DFT results

1. Fm-3m CoSi2(111) on R-3m MgAl2Se4(0001): r2SCAN+rVV10 with HSE06 band edges (remark: this method failed a lab check: a barrier's change between two metals on one substrate) electron barrier height 1.01 eV, hole barrier height 0.952 eV
2. BaAgZn2 in R3m, #160, neutral zinc vacancy (site 1 of 2), 32-atom cell: r²SCAN average DOS within approximately ±0.4 eV of the Fermi level 0.570 states/eV per atom
3. La2Pt2Au3 in C2/m: r²SCAN elastic stiffness C11 135 GPa, elastic stiffness C12 87.2 GPa, elastic stiffness C13 94.4 GPa, elastic stiffness C22 134 GPa, elastic stiffness C23 96.7 GPa, elastic stiffness C33 133 GPa
4. LaMn2SiN in Cmcm, #63: r²SCAN linear pressure coefficient of Eg -16.3 meV/GPa, calculated derivative of the band gap with respect to ln V 1.56 eV, calculated change in the smallest direct energy gap per unit volumetric strain 1.66 eV, logarithmic volume derivative of the magnetic moment 0.94, B 95.7 GPa
5. MnAu5Ga in Cmcm: r²SCAN maximum integrated spin magnetization within an atomic sphere 4.26 μB, avg. spin splitting (VBM − 1 eV to VBM) 0.091 eV, average spin splitting within 1 eV above the conduction band minimum 0.11 eV, energy by which the best altermagnetic configuration is favored over the best non-altermagnetic one 13 meV per magnetic atom
6. C7H7NO3 in P-1: r2SCAN+rVV10 elastic stiffness C44 3.8 GPa, elastic stiffness C55 9.4 GPa, elastic stiffness C66 3.6 GPa, elastic stiffness C14 -2.2 GPa, elastic stiffness C15 5.3 GPa, elastic stiffness C16 -3.7 GPa
7. CuAu-I GaAlAs2, p-type conduction: HSE06+SOC maximum power factor per unit relaxation time (PF/τ) at 300 K 8.6 ×10¹⁰ W/(m K² s), maximum power factor per unit relaxation time (PF/τ) at 600 K 32 ×10¹⁰ W/(m K² s), maximum power factor per unit relaxation time (PF/τ) at 900 K 64 ×10¹⁰ W/(m K² s)
8. α-quartz SiO2 in P3221, N on O's site next to interstitial Na: HSE (remark: the host may rearrange around N_O–Na_i(-2); some electrons of N_O–Na_i(-2) may be the host's own) transition level ε(0/2−) measured from the VBM 7.51 eV, transition level ε(0/2−) measured down from the CBM 0.27 eV
9. InAl4P4Sb in R3m, #160, +3% uniaxial strain along [11-20]: PET-OMat-S (machine-learned potential) strain energy per atom 5.758 meV per atom, longitudinal stress in uniaxial tension (+) or compression (−) 2.615 GPa
10. low-temperature 2H-BaMnO3, at 300 K: r2SCAN+U median free path ℓ of the phonons that carry heat 31 nm, median group velocity of heat-carrying phonons 6.7 km s⁻¹, median lifetime of the phonons responsible for heat conduction 4.2 ps
11. Ra2LaIrO6 in Fm-3m: r²SCAN Drude plasma frequency 1.56 eV, square root of the mean-square Fermi velocity 2.10 ×10⁵ m/s, interconnect figure of merit ρλ 45.5 ×10⁻¹⁶ Ω m², current spin polarisation P -100 %
12. Li3Ni2(CO3)4 in P1, #1: HSE calculated band gap 1.63 eV